DFT results

| formula | symmetry | functional | result |
|---|---|---|---|
| La4AuIn3 | P4/mmm | r2SCAN | La 5d PDOS per atom integrated over occupied states 2.2; occupied La 5d band center relative to the Fermi level -1.87 eV; La 4f PDOS per atom integrated over occupied states 0.1; occupied La 4f band center relative to the Fermi level -1.26 eV; Au 5d PDOS per atom integrated over occupied states 9.6; occupied Au 5d band center relative to the Fermi level -4.87 eV |
| SrCa6Sn3N2 | Cmmm | r2SCAN | Sn 5s PDOS per atom integrated over occupied states 1.7; occupied Sn 5s band center relative to the Fermi level -7.18 eV; Sn 5p PDOS per atom integrated over occupied states 3.9; occupied Sn 5p band center relative to the Fermi level -1.84 eV; N 2p PDOS per atom integrated over occupied states 4.9; occupied N 2p band center relative to the Fermi level -2.13 eV |
| Zr4Ti3 | P63/m | r2SCAN | Zr 4d PDOS per atom integrated over occupied states 3.2; occupied Zr 4d band center relative to the Fermi level -1.53 eV; Ti 3d PDOS per atom integrated over occupied states 2.8; occupied Ti 3d band center relative to the Fermi level -1.28 eV |
| Ti4Mn3Ru | Pmmm | r2SCAN | Ti 3d PDOS per atom integrated over occupied states 2.9; occupied Ti 3d band center relative to the Fermi level -1.91 eV; Mn 3d PDOS per atom integrated over occupied states 5.9; occupied Mn 3d band center relative to the Fermi level -1.92 eV; Ru 4d PDOS per atom integrated over occupied states 7.4; occupied Ru 4d band center relative to the Fermi level -2.87 eV |
| Ce6CO5 | C2/m | r2SCAN | O 2p PDOS per atom integrated over occupied states 4.7; occupied O 2p band center relative to the Fermi level -5.43 eV |
| Sr2CuFeO3S | P4/nmm | r2SCAN | S 3p PDOS per atom integrated over occupied states 5.2; occupied S 3p band centre relative to the VBM -3.84 eV |
| SrPb2(BO3)2 | P-3 | r2SCAN+rVV10 | O 2p PDOS per atom integrated over occupied states 5.0; occupied O 2p band centre relative to the VBM -2.54 eV |
| Mn6AlGe | P4/mmm | r2SCAN | Mn 3d PDOS per atom integrated over occupied states 5.7; occupied Mn 3d band center relative to the Fermi level -3.05 eV; Al 3p PDOS per atom integrated over occupied states 2.9; occupied Al 3p band center relative to the Fermi level -3.41 eV; Ge 4s PDOS per atom integrated over occupied states 1.5; occupied Ge 4s band center relative to the Fermi level -9.55 eV |
| Sc6CO2N2 | C2/m | r2SCAN | Sc 3d PDOS per atom integrated over occupied states 1.6; occupied Sc 3d band center relative to the Fermi level -3.26 eV; C 2p PDOS per atom integrated over occupied states 3.5; occupied C 2p band center relative to the Fermi level -2.71 eV; O 2p PDOS per atom integrated over occupied states 5.0; occupied O 2p band center relative to the Fermi level -6.33 eV |
| Pu3PtIn3Ge2 | P-62m | r2SCAN | In 5s PDOS per atom integrated over occupied states 0.9; occupied In 5s band center relative to the Fermi level -6.25 eV; In 5p PDOS per atom integrated over occupied states 1.9; occupied In 5p band center relative to the Fermi level -3.39 eV; Ge 4s PDOS per atom integrated over occupied states 1.2; occupied Ge 4s band center relative to the Fermi level -8.73 eV |
| Y4InAlO | Cmcm | r2SCAN | Y 4d PDOS per atom integrated over occupied states 1.8; occupied Y 4d band center relative to the Fermi level -2.10 eV; In 5s PDOS per atom integrated over occupied states 1.2; occupied In 5s band center relative to the Fermi level -5.70 eV; In 5p PDOS per atom integrated over occupied states 2.7; occupied In 5p band center relative to the Fermi level -1.50 eV |
| KAu4Sn6 | Fddd | r2SCAN | Sn 5p PDOS per atom integrated over occupied states 2.6; occupied Sn 5p band center relative to the Fermi level -3.31 eV |
| Ba2ZnPtO6 | Fm-3m | r2SCAN | O 2p PDOS per atom integrated over occupied states 5.1; occupied O 2p band center relative to the Fermi level -2.58 eV |
| half-Heusler TiPdSb | - | r2SCAN | Sb 5p PDOS per atom integrated over occupied states 3.8; occupied Sb 5p band center relative to the Fermi level -4.15 eV |
| Nb2Ir2In | P4/mbm | r2SCAN | Nb 4d PDOS per atom integrated over occupied states 4.2; occupied Nb 4d band center relative to the Fermi level -3.05 eV; Ir 5d PDOS per atom integrated over occupied states 7.9; occupied Ir 5d band center relative to the Fermi level -3.55 eV; In 5s PDOS per atom integrated over occupied states 1.1; occupied In 5s band center relative to the Fermi level -6.50 eV |
| Mg2MoO4(SeO3) | P21 | r2SCAN | Mo 4d PDOS per atom integrated over occupied states 3.4; occupied Mo 4d band centre relative to the VBM -3.79 eV; Se 4p PDOS per atom integrated over occupied states 2.1; occupied Se 4p band centre relative to the VBM -4.60 eV; O 2p PDOS per atom integrated over occupied states 5.0; occupied O 2p band centre relative to the VBM -2.26 eV |
| Ti2Ni2Pt | P4/mbm | r2SCAN | Ti 3d PDOS per atom integrated over occupied states 2.9; occupied Ti 3d band center relative to the Fermi level -2.32 eV; Ni 3d PDOS per atom integrated over occupied states 8.8; occupied Ni 3d band center relative to the Fermi level -2.47 eV; Pt 5d PDOS per atom integrated over occupied states 8.9; occupied Pt 5d band center relative to the Fermi level -3.77 eV |
| CsHgCdF6 | C2/m | r2SCAN | Cs 5p PDOS per atom integrated over occupied states 6.0; occupied Cs 5p band centre relative to the VBM -5.22 eV; Hg 5d PDOS per atom integrated over occupied states 9.5; occupied Hg 5d band centre relative to the VBM -4.96 eV; Cd 4d PDOS per atom integrated over occupied states 9.9; occupied Cd 4d band centre relative to the VBM -5.31 eV |
| nickel(III) phosphate (NiPO4) | P21/c | r2SCAN+U | Ni 3d PDOS per atom integrated over occupied states 7.8; occupied Ni 3d band centre relative to the VBM -4.41 eV; P 3p PDOS per atom integrated over occupied states 1.0; occupied P 3p band centre relative to the VBM -4.94 eV; O 2p PDOS per atom integrated over occupied states 5.0; occupied O 2p band centre relative to the VBM -2.78 eV |
| Y6Mg23Pt | Fm-3m | r2SCAN | Y 4d PDOS per atom integrated over occupied states 2.5; occupied Y 4d band center relative to the Fermi level -1.41 eV; Pt 5d PDOS per atom integrated over occupied states 8.9; occupied Pt 5d band center relative to the Fermi level -3.99 eV |
| In3Sn | Immm | r2SCAN | In 5s PDOS per atom integrated over occupied states 1.3; occupied In 5s band center relative to the Fermi level -4.47 eV; In 5p PDOS per atom integrated over occupied states 1.7; occupied In 5p band center relative to the Fermi level -3.69 eV; Sn 5s PDOS per atom integrated over occupied states 1.6; occupied Sn 5s band center relative to the Fermi level -6.53 eV |
| PtCu6Au5 | Immm | r2SCAN | Pt 5d PDOS per atom integrated over occupied states 9.3; occupied Pt 5d band center relative to the Fermi level -3.03 eV; Cu 3d PDOS per atom integrated over occupied states 9.8; occupied Cu 3d band center relative to the Fermi level -2.47 eV; Au 5d PDOS per atom integrated over occupied states 9.7; occupied Au 5d band center relative to the Fermi level -4.94 eV |
| Sc3ZrIr | C2/m | r2SCAN | Sc 3d PDOS per atom integrated over occupied states 1.8; occupied Sc 3d band center relative to the Fermi level -1.68 eV; Zr 4d PDOS per atom integrated over occupied states 3.3; occupied Zr 4d band center relative to the Fermi level -1.00 eV; Ir 5d PDOS per atom integrated over occupied states 8.1; occupied Ir 5d band center relative to the Fermi level -3.09 eV |
| Ta2NbW | P4/mmm | r2SCAN | Ta 5d PDOS per atom integrated over occupied states 4.0; occupied Ta 5d band center relative to the Fermi level -1.89 eV; Nb 4d PDOS per atom integrated over occupied states 4.3; occupied Nb 4d band center relative to the Fermi level -1.68 eV; W 5d PDOS per atom integrated over occupied states 5.0; occupied W 5d band center relative to the Fermi level -2.05 eV |